Simulation summary

formula  symmetry  case  measured  method  remark  result
CuCs2AsO4  P21/m  -  -  r2SCAN + spin-orbit coupling  -  electronic band gap at the r2SCAN+SOC level 2.60 eV
InRhMg3  Cmcm  -  -  r²SCAN  -  ρλ along the worst axis 25.6 ×10⁻¹⁶ Ω m²
HP3-SiS2  -  vacancy on the Si sublattice  -  r2SCAN with HSE06 band edges  further charges may be stable  trap level E_t − E_v (2-/3-) 3.73 eV; trap depth E_c − E_t (2-/3-) 0.47 eV; trap level E_t − E_v (3-/4-) 3.81 eV; trap depth E_c − E_t (3-/4-) 0.40 eV
Cu2YGdO2S2  P4mm  -  -  r²SCAN  -  effective mass of conduction electrons within the a–b plane 0.34 m_e; c-axis electron effective mass 0.62 m_e
SrZrSi  P21/m  -  -  r²SCAN  -  atomic volume 29 A^3/atom
Ni2CaSi  P63/mmc  -  -  r²SCAN  -  mean atoms-in-molecules (AIM) basin volume for Ca 14.3 Å^3; mean atoms-in-molecules (AIM) basin volume for Ni 16.9 Å^3; mean atoms-in-molecules (AIM) basin volume for Si 18.8 Å^3
beta-cristobalite SiO2  Fd-3m  -  density = 2.2 g/cm³ (β-cristobalite, high-temperature form), a = 7.13 Å (high cristobalite, high-temperature cubic phase)  GGA-PBEsol  -  ρ 1.941 g cm⁻³; average nearest-neighbor distance ⟨d_NN⟩ 1.610 Å; lattice parameter a 7.437 Å; min. NN distance for Si 1.610 Å
NiCu  -  (001) film, about 12 Å thick, with Ru for the outermost Cu  -  GGA-PBEsol  -  workfunction 5.0 eV
K2PdH2F8  P21/c  -  -  r²SCAN  -  a-axis hole mass m_h,a 4.2 m_e
PdY2N2  I4/mmm  -  -  r²SCAN  -  bulk modulus divided by modulus of rigidity 1.78; longitudinal sound velocity v_L 6.21 km/s; v_t 3.52 km/s; v_m 3.91 km/s; characteristic Debye temperature Θ 472 K; minimum lattice contribution to the thermal conductivity 1.2 W/m·K
AuRh2Hf  P4/mmm  -  -  r²SCAN  -  ρλ along the worst axis 16.5 ×10⁻¹⁶ Ω m²; degree of transport spin polarisation -24 %
Al3BaSi  I4mm  -  -  r²SCAN  -  number of electrons in occupied 5p states per Ba atom 5.9; centroid of the occupied Ba 5p PDOS (E_F = 0) -13.93 eV; number of electrons in occupied 3p states per Al atom 2.3; centroid of the occupied Al 3p PDOS (E_F = 0) -3.63 eV; number of electrons in occupied 3p states per Si atom 3.2; centroid of the occupied Si 3p PDOS (E_F = 0) -3.47 eV